formula  symmetry  system  functional  result
tetragonal Cu2SrO4  I41/a  +1.2% [110]/[001] shear strain  SevenNet-0 (machine-learned potential)  E_strain 0.213 meV atom⁻¹; shear component of the stress tensor 0.456 GPa
hexagonal AuLuGe  P63mc  +2% [1-100] uniaxial strain, lateral dimensions fixed  r²SCAN  E_strain 4.383 meV atom⁻¹; uniaxial tensile stress (negative in compression) 3.406 GPa